Computed values

Crystal, Symmetry, Case, Theory, Result
IrOs2Nb, "P4/mmm, #123", -, r²SCAN, E_f -0.30 eV atom⁻¹
Sr6CaHf(BO3)6, R-3, electrons, HSE06 + spin-orbit coupling, "S (600 K, doping 1e+18 cm⁻³) -580 μV/K; S (600 K, doping 1e+19 cm⁻³) -384 μV/K; S (600 K, doping 1e+20 cm⁻³) -203 μV/K; S (600 K, doping 1e+21 cm⁻³) -83 μV/K"